[r2SCAN + spin-orbit coupling] CoNi2 (space group C2/m, monoclinic): magnetic hardness parameter κ = 0.32, upper bound on (BH)_max = 188 kJ/m³, spin magnetization = 1.21 T